First-principles data

SG4 gives C1 N4 Ta3 W2 (P3m1) a formation energy of -0.82 eV per atom.

r2SCAN meta-GGA gives Ca4 Ge1 P1 (P4/mmm) a formation energy of -0.90 eV per atom.

r2SCAN meta-GGA gives Al1 Mo1 N4 Y1 (Cmcm) a formation energy of -1.07 eV per atom.

r2SCAN+U gives F5 Mn1 Sc1 (C2/c) a formation energy of -3.67 eV per atom.